Simulation summary

rev-vdW-DF2 predicts that SnSiC2 in R3m has a V/N of 13.8 Å³/atom.